DFT results

According to r²SCAN, against HSE06's band edges, cobalt substituting for gallium in AsGa has an acceptor level above the VBM of 0.19 eV and a deepest defect transition level, from the nearer of the VBM and CBM of 0.19 eV.